DFT results

According to r2SCAN+U, Cs₂CoPdF₆ (space group P4/mmm, tetragonal) has a max. atomic moment of 2.63 μB and an E(lowest non-FM order) − E(FM) of -180 meV per magnetic atom.
According to DFT-PBEsol, LaCoC (space group P4₂/mmc, tetragonal) has a mean atomic volume of 16.7 Å3/atom.
According to DFT (r2SCAN), Cd₂PCl₂ (space group C2/m, monoclinic) (spin-unpolarized) has a calculated smallest direct gap of 2.25 eV.
At the DFT (r2SCAN) level, EuNiSi₃ (space group I4mm, tetragonal) shows a ρ of 6.02 g/cm^3, an energy relative to competing phases of -17 meV per atom, a cohesive energy (E_coh) of 4.74 eV per atom and an electronic density of states at the Fermi level N(EF) of 0.40 per eV per atom.
At the DFT (r2SCAN) level, CrP₂ (space group I4/mcm, tetragonal) (spin-unpolarized) shows a formation energy of -0.10 eV per atom.
According to r2SCAN+rVV10, Ca₂MgO₂Br₂ (space group I4/mmm, tetragonal) has a ρ of 3.84 g/cm^3, an energy relative to competing phases of 64 meV per atom and a cohesive energy (E_coh) of 4.86 eV per atom.
According to HSE06@PBE, KZnSb (space group P6̄m2, hexagonal) has a calculated direct gap Eg,dir of 1.363 eV.
According to DFT (r2SCAN), HgWO₄ (space group C2/c, monoclinic) has an average electron effective mass of 0.81 m₀.